Crystal & Space group & Theory & Closest Co–Se contact distance [Å] & Closest Au–Se contact distance [Å] & Closest Sn–Se contact distance [Å] \\
\hline
CoAuSnSe3 & Cmcm & r²SCAN & 2.42 & 2.49 & 2.72 \\